Computed values

CrB-type SrGe (space group Cmcm), (001) surface, 10.3 Å film; r²SCAN+SOC; work function Φ 2.97 eV
monoclinic C12H24CaCl2N6O7 (space group C2, monoclinic); r²SCAN+rVV10; shortest H–Cl bond length 2.09 Å; shortest Ca–O bond length 2.32 Å
monoclinic Ca4Ta2O9 (space group P2_1/c, monoclinic), vacant tantalum site (Va_Ta), lattice site 4e (0.17, 0.51, 0.34), growth environment where the defect forms most readily; r²SCAN with HSE06 band edges; E_f(q = +3, EF = E_VBM) 2.58 eV; E_f(q = +2, EF = E_VBM) 3.30 eV; E_f(q = 0, EF = E_VBM) 5.94 eV; E_f(q = -1, EF = E_VBM) 7.54 eV; E_f(q = -2, EF = E_VBM) 10.38 eV; E_f(q = -3, EF = E_VBM) 12.58 eV
monoclinic Pd8PtZn2 (space group C2/m, monoclinic); DFT (r2SCAN); ε′(633 nm) -13; Im(ε) at 633 nm 22
cubic cesium tellurium iodide (space group Fm-3m, cubic), negative charge carriers (e⁻); r²SCAN + SOC; thermopower at 900 K for a doping level of 1e+18 cm⁻³ -597 uV/K; thermopower at 900 K for a doping level of 1e+19 cm⁻³ -404 uV/K; thermopower at 900 K for a doping level of 1e+20 cm⁻³ -213 uV/K; thermopower at 900 K for a doping level of 1e+21 cm⁻³ -51 uV/K
tetragonal CaThN2 (space group I4_1/amd, tetragonal); DFT (r2SCAN); me* in the ab plane 0.31 m₀; electron effective mass along [001] 1.5 m₀
Tl2Pb3ThTe6 (space group C2/m); r²SCAN+rVV10; per-atom electron population of the occupied Th(6d) states 2.4; per-atom electron population of the occupied Th(5f) states 0.6; thorium 5f band centre (filled states only, valence band top at zero) -1.38 eV; per-atom electron population of the occupied Te(5s) states 1.7; tellurium 5s band centre (filled states only, valence band top at zero) -10.73 eV; per-atom electron population of the occupied Te(5p) states 4.4
trigonal Hf3VIn2C2 (space group P3m1, trigonal); DFT (r2SCAN); formation energy -0.68 eV per atom
Ir2AuSi4 (space group R-3m); DFT (r2SCAN); bulk resistivity times mean free path along the axis where the product is largest 25.1 ×10⁻¹⁶ Ω m²
monoclinic PtGeS3 (space group C2/m, monoclinic), 600 K; r²SCAN+rVV10; median velocity of phonons carrying heat along the worst-conducting direction 0.90 km s⁻¹; median lifetime of the phonons responsible for heat conduction along the hardest heat-flow direction 15 ps
hexagonal magnesium telluride (space group P6_3/m, hexagonal); r²SCAN+rVV10; energy above the hull (EAH) 101 meV/atom; atomization energy per atom 3.09 eV per atom; mass per unit volume 3.15 g/cc; formation energy with SOC -0.919 eV per atom; vs lab value: MgTe (phase not stated): cohesive energy 2.86 eV per atom (heats of formation); MgTe (wurtzite, P63mc): density 3.85 g/cm³, formation enthalpy -209.3 kJ/mol, or -1.085 eV/atom (298 K)
rhombohedral MgAl2TiO6 (space group R3, rhombohedral), magnesium-on-aluminum antisite (Mg_Al), 3a site at (0, 0, 0.71); r²SCAN with HSE06 band edges (remark: further charges may be stable); acceptor ionization energy (0/1-) 1.25 eV; acceptor level (0/1-) below Ec 3.99 eV
tetragonal platinum(II) oxide; hybrid DFT (HSE06); calculated Eg (direct) 1.03 eV; calculated band gap with SOC 0.97 eV; calculated minimum direct band gap with spin-orbit coupling 0.97 eV; vs lab value: PtO (phase not stated): band gap 1.3 eV (anodic passive film on the metal)
Cs2KF3 (space group Immm); DFT (r2SCAN); shortest K–F bond length 2.71 Å; shortest Cs–F bond length 2.91 Å
74Al2O3·26P2O5 glass; r²SCAN+rVV10 (remark: a learned potential made the glass); mass density ρm 2.915 g/cc; elastic modulus (E) 109.729 GPa; average number of nearest neighbors per cation 4.370; average distance between bonded atoms 1.736 Å; formation energy per atom -2.986 eV per atom
ZrTiGe2O8 (space group Immm); hybrid DFT (HSE06); calculated E_gap 3.09 eV
(010)-oriented orthorhombic cesium dinitramide surface (space group Pca2_1, orthorhombic), outermost layer O, subsurface O and O, from the bulk band edges; hybrid DFT (HSE06); E_vac − E_CBM 3.29 eV
ScGeSe3 (space group Cmc21), electrons; HSE06 + SOC; thermopower at 900 K for a doping level of 1e+18 cm⁻³ 3 uV/K; thermopower at 900 K for a doping level of 1e+19 cm⁻³ 3 uV/K; thermopower at 900 K for a doping level of 1e+20 cm⁻³ 3 uV/K; thermopower at 900 K for a doping level of 1e+21 cm⁻³ 3 uV/K
hexagonal Ti3MnRu2Al3 (space group P-62m, hexagonal); DFT (r2SCAN); G 64.7 GPa; elastic modulus (E) 172 GPa; Poisson coefficient 0.33; mass per unit volume 6.11 g/cc; modulus of hydrostatic compression 170 GPa; universal anisotropy factor AU 0.12
trigonal HfTiN (space group P3m1, trigonal); DFT (r2SCAN); EFG Vzz (Hf) -0.46 ×10²¹ V/m²; EFG asymmetry parameter η at the Hf site 0.00; absolute value of eQV_zz/h at the hafnium nucleus 37.8 MHz; highest pure quadrupole resonance frequency of hafnium 8.10 MHz; EFG Vzz (Ti) -1.51 ×10²¹ V/m²; EFG asymmetry parameter η at the Ti site 0.00
monoclinic LaPtAu (space group C2/m, monoclinic); DFT (r2SCAN); 44 component of the elastic stiffness tensor in Voigt notation 27.4 GPa; 55 component of the elastic stiffness tensor in Voigt notation 33.5 GPa; 66 component of the elastic stiffness tensor in Voigt notation 24.5 GPa; 15 component of the elastic stiffness tensor in Voigt notation 8.0 GPa; 25 component of the elastic stiffness tensor in Voigt notation 17.6 GPa; 35 component of the elastic stiffness tensor in Voigt notation 3.7 GPa
69.1SnO2·21.2In2O3·9.7ZnO glass; r²SCAN+rVV10 (remark: a learned potential made the glass); mean Z*_In 3.32 e; mean Z*_O -2.10 e; mean Z*_Sn 4.06 e; mean Z*_Zn 2.22 e
vacancy-ordered double perovskite cesium tellurium chloride; r²SCAN+rVV10; G 9 GPa; elastic modulus (E) 22 GPa
orthorhombic CaPdZn2Ga (space group Imm2, orthorhombic); DFT (r2SCAN); average Bader volume of Ca 14.4 Å3; average Bader volume of Pd 23.1 Å3; average Bader volume of Zn 18.1 Å3; average Bader volume of Ga 20.0 Å3
tetragonal BaSn2S3 (space group I4/mmm, tetragonal); hybrid DFT (HSE06) (remark: doubtful: the k-mesh, or the interpolation on it, may be too coarse); lowest photon energy hν with α ≥ 10 μm⁻¹ 1.593 eV
triclinic B13As3 (space group P1, triclinic); r²SCAN+rVV10, harmonic; r2SCAN frequency of the lowest optical mode at Γ (negative values denote imaginary frequencies) 167 cm-1; r2SCAN wavenumber of the highest optical mode at Γ excluding the non-analytical term 1068 cm-1; DFT (r2SCAN) frequency of the lowest-lying period-doubling lattice mode (imaginary taken as negative) 116 cm-1; max. imag. phonon freq. (r2SCAN, listed as negative, 0 if none) 0 cm-1; phonon cutoff frequency from r2SCAN 1076 cm-1; average phonon frequency (r2SCAN) 614 cm-1
tetragonal Pd6SnBi (space group P4/mmm, tetragonal); DFT (r2SCAN); DOS(EF) (with SOC) 0.43 per eV per atom
K2Pt8P (space group Amm2), (151) surface; DFT-PBEsol; specific surface energy 1.22 J/m²
monoclinic Sr8Fe2Ru2O13 (space group C2/m, monoclinic); r²SCAN+U; conduction-band effective mass at 13° from the c axis 4.3 m₀; effective electron mass at 13° to the a* axis 12 m₀
orthorhombic CuAu4Ga (space group Cmmm, orthorhombic); DFT (r2SCAN) (remark: elastically unstable); mass per unit volume 15.8 g/cc
orthorhombic PrPt (space group Cmcm, orthorhombic); DFT (r2SCAN); formation energy -1.21 eV per atom; vs lab value: formation enthalpy -206.9 kJ/mol (298 K, high temperature calorimetry)
orthorhombic Sr2TlN (space group Cmcm, orthorhombic); r²SCAN+rVV10; average Bader volume of Sr 20.5 Å3; average Bader volume of Tl 40.6 Å3; average Bader volume of N 21.1 Å3